First-principles data

ZrAuLi₂ [Pmm2, #25] by DFT-PBEsol (remark: without LO-TO splitting) → ω_max(Γ) 388 cm-1
C₅H₈NO₄Tl [P2₁, #4] by r2SCAN+rVV10 → dNN(N–H) 1.03 Å, dNN(C–H) 1.09 Å, dNN(C–O) 1.25 Å, dNN(Tl–O) 2.60 Å